Compound  Space group  Theory  Result
Y6GaSe2S3  #12  r2SCAN  unscreened plasma energy of free electrons 4.04 eV; least unscreened plasma energy over polarisations 3.90 eV; lowest plasmon 16.99 eV; sunlight absorbed by an opaque piece 54 %; daylight through a 10 nm film 51 %; width of hyperbolic range 0.00 eV
mercury cadmium fluoride (Hg4CdF12)  #139  r2SCAN  unscreened plasma energy of free electrons 2.33 eV; least unscreened plasma energy over polarisations 1.76 eV; lowest plasmon 1.80 eV; width of clear window above plasmon 0.32 eV; sunlight absorbed by an opaque piece 69 %; daylight through a 10 nm film 86 %
lanthanum zirconium tantalum nitride (LaZrTaN3)  #11  r2SCAN  unscreened plasma energy of free electrons 2.84 eV; least unscreened plasma energy over polarisations 2.25 eV; lowest plasmon 13.87 eV; sunlight absorbed by an opaque piece 58 %; daylight through a 10 nm film 44 %; width of hyperbolic range 0.00 eV
intermetallic YScPtAu  #216  r2SCAN  unscreened plasma energy of free electrons 5.95 eV; lowest plasmon 12.13 eV; plasmonic quality −ε1/ε2 at 633 nm 0.67; sunlight absorbed by an opaque piece 38 %; daylight through a 10 nm film 56 %; mean interband ε2 from 800 to 2500 nm 13
intermetallic MnRuRhZn  #216  r2SCAN  unscreened plasma energy of free electrons 3.19 eV; lowest plasmon 19.56 eV; plasmonic quality −ε1/ε2 at 633 nm 0.14; sunlight absorbed by an opaque piece 35 %; daylight through a 10 nm film 19 %; mean interband ε2 from 800 to 2500 nm 67
Ta4AlC2S  #187  r2SCAN  unscreened plasma energy of free electrons 4.79 eV; least unscreened plasma energy over polarisations 1.99 eV; lowest plasmon 22.50 eV; plasmonic quality −ε1/ε2 at 633 nm 0.15; sunlight absorbed by an opaque piece 40 %; daylight through a 10 nm film 30 %
La2TiIr3Ge4  P-4m2  r2SCAN  unscreened plasma energy of free electrons 3.71 eV; least unscreened plasma energy over polarisations 2.13 eV; lowest plasmon 16.00 eV; sunlight absorbed by an opaque piece 45 %; daylight through a 10 nm film 30 %; width of hyperbolic range 0.00 eV
strontium antimonide (SrSb3)  #12  r2SCAN+rVV10  unscreened plasma energy of free electrons 2.05 eV; least unscreened plasma energy over polarisations 1.31 eV; lowest plasmon 13.67 eV; sunlight absorbed by an opaque piece 54 %; daylight through a 10 nm film 19 %; width of hyperbolic range 0.00 eV
intermetallic La4Pd12Cu  #229  r2SCAN  unscreened plasma energy of free electrons 3.69 eV; lowest plasmon 9.88 eV; sunlight absorbed by an opaque piece 52 %; daylight through a 10 nm film 22 %; mean interband ε2 from 800 to 2500 nm 12
intermetallic Nb2V4W3  #164  r2SCAN  unscreened plasma energy of free electrons 6.37 eV; least unscreened plasma energy over polarisations 6.13 eV; lowest plasmon 11.08 eV; plasmonic quality −ε1/ε2 at 633 nm 0.05; sunlight absorbed by an opaque piece 35 %; daylight through a 10 nm film 18 %
CuAu5Zn4  P4/mmm  r2SCAN  unscreened plasma energy of free electrons 8.92 eV; least unscreened plasma energy over polarisations 8.64 eV; plasmonic quality −ε1/ε2 at 633 nm 2.1; sunlight absorbed by an opaque piece 17 %; daylight through a 10 nm film 37 %; width of hyperbolic range 0.00 eV
intermetallic Sr2Pt3Ga5  #72  r2SCAN  unscreened plasma energy of free electrons 3.26 eV; least unscreened plasma energy over polarisations 2.59 eV; lowest plasmon 13.14 eV; plasmonic quality −ε1/ε2 at 633 nm 0.44; sunlight absorbed by an opaque piece 39 %; daylight through a 10 nm film 34 %
niobium iron germanide (NbFe6Ge6)  #191  r2SCAN  unscreened plasma energy of free electrons 2.33 eV; least unscreened plasma energy over polarisations 2.05 eV; lowest plasmon 19.53 eV; sunlight absorbed by an opaque piece 46 %; daylight through a 10 nm film 19 %; width of hyperbolic range 0.00 eV
bismuth niobium selenide (BiNbSe)  #12  r2SCAN  unscreened plasma energy of free electrons 3.46 eV; least unscreened plasma energy over polarisations 1.96 eV; lowest plasmon 18.69 eV; sunlight absorbed by an opaque piece 51 %; daylight through a 10 nm film 24 %; width of hyperbolic range 0.11 eV
hafnium zirconium carbide (HfZr2C3)  #12  r2SCAN  unscreened plasma energy of free electrons 3.37 eV; lowest plasmon 16.25 eV; sunlight absorbed by an opaque piece 52 %; daylight through a 10 nm film 32 %; width of hyperbolic range 0.00 eV; mean interband ε2 from 800 to 2500 nm 25
intermetallic Au7Al5  #12  r2SCAN  unscreened plasma energy of free electrons 5.47 eV; least unscreened plasma energy over polarisations 5.25 eV; lowest plasmon 12.66 eV; plasmonic quality −ε1/ε2 at 633 nm 0.41; sunlight absorbed by an opaque piece 30 %; daylight through a 10 nm film 17 %